Computed values

r²SCAN run on Nb3O8 (Pmma) finished: net magnetic moment = 1.00 μB per formula unit
r²SCAN run on La2GeS (I41/amd) finished: net magnetic moment = 0.00 μB per formula unit
r²SCAN run on Ba4Co6WO16 (I-4m2) (remark: another spin order may be lower) finished: net magnetic moment = 13.99 μB per formula unit
HSE06 run on rhombohedral BiFeO3 (R3c) (remark: in its own antiferromagnetic order) finished: net magnetic moment = 0.00 μB per formula unit